Sr₄MgSi₂N₆ [#70], at 600 K by DFT (r2SCAN) => frequency at 50% cumulative lattice thermal conductivity for 100 nm grains 127 cm⁻¹, frequency at 90% cumulative lattice thermal conductivity for 100 nm grains 388 cm⁻¹
Sc₂AsSe(0 1 0) [#74] by DFT (r2SCAN) => surface energy 0.62 J m⁻²
C₃₈H₃₂As₂ [#5] by r2SCAN+rVV10 => stiffness coefficient c46 -1.5 GPa
V₃GeN [#63], dilute Cu impurity by DFT (r2SCAN) (remark: it replaces Ge) => enthalpy of solution at saturation 0.56 eV, volume difference relative to the pure host -2.0 Å³ per solute atom
Ca₂C₃ [#12] by HISS => calculated Eg (direct) 2.351 eV
C₈H₁₇NO₂ [#4] by r2SCAN+rVV10 => hull distance 71 meV atom⁻¹, energy of cohesion 4.32 eV atom⁻¹, D_calc 1.27 g/cm^3
orthorhombic silicon disulfide, chlorine dopant on a sulfur site by r2SCAN+rVV10 with HSE06 band edges => PL band width W(300 K) for hole capture by the 0 state 0.64 eV
CaFeNiP₂ [#119] by DFT (r2SCAN) => resistivity–mean free path product along the worst axis 36.1 ×10⁻¹⁶ Ω m²
PbUO₂(SeO₃)₂ [#26], vanadium dopant on a uranium site by r2SCAN with HSE06 band edges (remark: further charges may be stable) => number of unpaired electrons (q = +3) 0.00, number of unpaired electrons (q = 0) 1, number of unpaired electrons (q = -1) 0.00
ordered Cd₀.₅Zn₀.₅Te₀.₇₅Se₀.₂₅ [#5] by r2SCANh => volume 30.0 Å^3/atom
NbCoAl [#189] by DFT (r2SCAN) => nearest-neighbour Co–Al distance 2.41 angstrom, nearest-neighbour Nb–Co distance 2.64 angstrom
RuAl on 6H-SiC(000-1) by DFT (r2SCAN) => areal energy density of the interface 2.19 J m⁻²
Ba(C₆H₄O₂N)(NO₃) [#2], (0 0 1)-oriented surface by r2SCAN+rVV10 => surface energy 0.33 J m⁻²
U3Co2Si7 [Cmmm] by DFT (r2SCAN) => plasma frequency 1.60 eV, RMS Fermi velocity 1.75 ×10⁵ m/s, ρ0 × λ 38.9 ×10⁻¹⁶ Ω m², lowest Drude plasma frequency 1.14 eV, maximum plasma energy ħω_p 1.98 eV, electrical resistivity times electron mean free path (ρ·λ) for transport along the best axis 26.8 ×10⁻¹⁶ Ω m²
Cd6In [P4/mmm] by r2SCAN, with independent particles => extinction coefficient κ of the film at a wavelength of 193 nm 1.34, film n at 193 nm 0.17
Zr₂Te [#194] by DFT (r2SCAN) => D_calc 6.985 g/cm^3, average nearest-neighbor distance 2.950 angstrom, lattice constant a 3.618 angstrom, lattice constant c 13.00 angstrom, average nearest-neighbor distance at the 6-coordinate Te site 2.950 angstrom